Simulation summary

calcium oxide (Ca₃O₂) (space group Cmcm) was studied in PET-MAD, harmonic, on a structure that the potential relaxed and DFT didn't, where its lowest optical phonon at Γ (negative if imaginary) by a learned potential equals 16 cm⁻¹, its highest phonon at Γ without the LO shift by a learned potential equals 537 cm⁻¹, its lowest phonon among the waves that double the cell (negative if imaginary) by a learned potential equals -58 cm⁻¹, its most imaginary phonon (negative, or 0 if there is none) by a learned potential equals -58 cm⁻¹ and its top of the phonon spectrum by a learned potential equals 537 cm⁻¹.
Within PET-MAD, harmonic, on a structure that the potential relaxed and DFT didn't, barium yttrium phosphide (Ba₃Y₂P₄) (space group P2₁/m) is found to have a lowest optical phonon at Γ (negative if imaginary) by a learned potential of 13 cm⁻¹, a highest phonon at Γ without the LO shift by a learned potential of 332 cm⁻¹, a lowest phonon among the waves that double the cell (negative if imaginary) by a learned potential of 7 cm⁻¹, a most imaginary phonon (negative, or 0 if there is none) by a learned potential of 0 cm⁻¹, a top of the phonon spectrum by a learned potential of 332 cm⁻¹ and a mean phonon frequency by a learned potential of 150 cm⁻¹.
Within PET-OMat, harmonic, on a structure that the potential relaxed and DFT didn't, strontium yttrium nickel oxide (SrY₂NiO₅) (space group Immm) is found to have a lowest optical phonon at Γ (negative if imaginary) by a learned potential of -62 cm⁻¹, a highest phonon at Γ without the LO shift by a learned potential of 794 cm⁻¹, a lowest phonon among the waves that double the cell (negative if imaginary) by a learned potential of -138 cm⁻¹, a most imaginary phonon (negative, or 0 if there is none) by a learned potential of -138 cm⁻¹ and a top of the phonon spectrum by a learned potential of 798 cm⁻¹.